| Formula | Space group | Case | measured | Method | Remark | Result |
|---|---|---|---|---|---|---|
| NbNiSe3 | P21/m | - | - | r2SCAN+rVV10 | - | compression modulus 37 GPa |
| Y6SbP3S2 | C2/m | - | - | r2SCAN | - | cell volume per atom 23.5 Å³/atom |
| trigonal selenium | - | shear strain of +3.38% between the [0001] and [1-100] directions | - | PET-MAD-S 1.6+D3(BJ) (machine-learned potential) | - | energy relative to the unstrained structure 1.576 meV per atom; σ_shear 0.540 GPa |
| In4CuSc5 | #123 | - | - | r2SCAN | - | σ_abs/V for a small spherical nanoparticle in water at λ = 400–700 nm 16 μm²/μm³; σ_abs/V for a small spherical nanoparticle in water at λ = 700–1350 nm 6.9 μm²/μm³ |
| La8Ge5Te(101) | #82 | - | - | r2SCAN | - | specific surface energy 0.93 J m⁻² |
| C12H16N4O6S | #4 | - | - | r2SCAN+rVV10 | - | energy above hull (E_hull) 217 meV per atom; cohesion energy 4.70 eV atom⁻¹; ρ_calc 1.69 g/cm^3 |
| Zn2InGa9 | I41/amd | - | - | r2SCAN | - | bare plasma frequency ω_pl 5.69 eV; Fermi velocity v_F (rms) 8.48 ×10⁵ m/s; electrical resistivity times electron MFP 13.9 ×10⁻¹⁶ Ω m²; smallest principal plasma frequency 5.50 eV; maximum Drude plasma frequency 6.05 eV; ρλ along the most favorable axis 12.7 ×10⁻¹⁶ Ω m² |
| Sc2MgZn3 | P-3m1 | - | - | r2SCAN | - | perceptual lightness L* 74; a* (CIELAB colour) 0.00; CIELAB yellow-blue coordinate b* 0.00; chroma in the CIE L*a*b* colour space 0.00 |
| Zr2HfSe6 | #164 | - | - | r2SCAN + SOC | The undoped crystal's own electrons and holes change the coefficient by 10 μV/K or more up to 10¹⁸ per cm³ at 600 K and up to 10¹⁹ at 900 K, and the second set's often at heavier doping and lower temperature too. Those values hang on the gap, and on giving electrons and holes the same relaxation time. r2SCAN usually makes a gap too narrow. HSE06 gives these bands a gap of 0.82 eV | intrinsic Seebeck coefficient at 300 K with DOS scattering 521 μV K⁻¹; intrinsic Seebeck coefficient at 600 K with DOS scattering 256 μV K⁻¹; intrinsic Seebeck coefficient at 900 K with DOS scattering 173 μV K⁻¹ |
| CeZnPO | R-3m | - | - | HSE06 | - | theoretical energy gap 2.05 eV |
| FeTlB2O6 | #148 | in the InFeB2O6 lattice | - | PBEsol | - | net magnetization 0.50 μB/atom |
| Ag3SbS2Se2 | C2 | - | - | r2SCAN | - | cell volume per atom 25.7 Å³/atom |
| CaMg(AsO4)F | C2/c | Mn on Mg's site | - | r2SCAN with HSE06 band edges | - | N_unpaired (q = +2) 3; N_unpaired (q = +1) 4; N_unpaired (q = 0) 5 |
| DyTlTe2 | #166 | - | - | r2SCAN+rVV10 | - | compression modulus 37 GPa |
| Ba3Nb2S7 | I4/mmm | Ta substituting for Nb, 1 in 4 | - | AM05 | - | mean density of states in a window of roughly ±0.4 eV centred on E_F 0.266 states/eV per atom |
| NbK2O2F3 | #62 | - | - | r2SCAN | - | C44 26.5 GPa; C55 19.8 GPa; C66 23.9 GPa |
| AuBaGeTe3 | #11 | - | - | r2SCAN+rVV10 | - | bulk resistivity times mean free path along the axis where the product is largest 88.9 ×10⁻¹⁶ Ω m² |
| UAgKTe3 | #63 | - | - | r2SCAN+rVV10 | - | effective electron mass in the c direction 1.6 m₀; electron effective mass along [100] 1.8 m₀; electron m* (∥ b) 17 m₀ |
| MnPdSrSi2 | #22 | - | - | HSE06 | - | mean density of states in a window of roughly ±0.4 eV centred on E_F 0.341 states/eV per atom; spin polarization near the Fermi level 14.28 %; maximum local spin moment 4.181 μ_B |
| Ta2NbRu | P4/mmm | - | - | r2SCAN | - | cell volume per atom 16.6 Å³/atom |
| RuO2 | Pa-3 | - | - | optB88-vdW | - | mean density of states in a window of roughly ±0.4 eV centred on E_F 0.549 states/eV per atom |
| PdCaF4 | #14 | - | PdCaF4 (KBrF4 type, I4/mcm): density 4.58 g/cm³ (X-ray) | r2SCAN | - | energy above hull (E_hull) 37 meV per atom; cohesion energy 4.41 eV atom⁻¹; ρ_calc 4.54 g/cm^3 |
| CoMnY2Si2 | #115 | - | - | r2SCAN + SOC | - | Co orbital magnetic moment (spin quantization axis along c) 0.054 μ_B; Co orbital magnetic moment (spin quantization axis along a) 0.039 μ_B |
| B1 zinc selenide | - | mobile holes (h⁺) | - | HSE06 + SOC | - | maximum PF/τ at 300 K 59 ×10¹⁰ W/(m K² s); maximum PF/τ at 600 K 120 ×10¹⁰ W/(m K² s); maximum PF/τ at 900 K 140 ×10¹⁰ W/(m K² s) |
| SnHf2SSe5 | #156 | biaxial ε_∥ = -1%, (0001) plane | - | LDA | doubtful: the gap is so narrow that the bands may be inverted | electron effective mass m* 0.39 m₀ |
| GaAu2AgBa | #119 | - | - | r2SCAN | - | σ_abs/V for a small spherical nanoparticle in water at λ = 400–700 nm 28 μm²/μm³; σ_abs/V for a small spherical nanoparticle in water at λ = 700–1350 nm 5.5 μm²/μm³ |
| VCrB | Cmcm | - | - | r2SCAN + SOC | - | MCA constant 0.29 MJ/m³; E_MCA 0.027 meV per magnetic atom |
| Al5PtRu4 | #123 | - | - | r2SCAN | - | ρ_calc 9.078 g/cm^3; average nearest-neighbor distance 2.569 Å; a 3.006 Å; unit-cell parameter c 14.86 Å; mean bond length between the Ru site and its 8 nearest neighbours 2.576 Å |
| ZrBaN2 | #129 | zirconium self-interstitial | - | HSE06 | further charges may be stable | (+1/0) level relative to the valence band maximum 2.07 eV; (+1/0) level's depth below the conduction band minimum 0.00 eV |
| diamond-cubic Ge | Fd-3m | C on Ge's site next to Ga on Ge's site | - | HSE06 | - | total magnetic moment in charge state -1 0 μ_B |
| RbNaGe2As2 | P3m1 | - | - | r2SCAN+rVV10 | - | energy separation ΔE to the next valence band 0.81 eV |
| Ni6MnGe | #123 | - | - | r2SCAN | - | g(E_F) 0.55 per eV per atom |